r2SCAN + spin-orbit coupling gives free carriers (electrons) in B1 K2 Na1 P2 [C2/m] a S (900 K, doping 1e+18 cm⁻³) of -739 uV/K, a S (900 K, doping 1e+19 cm⁻³) of -541 uV/K, a S (900 K, doping 1e+20 cm⁻³) of -343 uV/K and a S (900 K, doping 1e+21 cm⁻³) of -152 uV/K.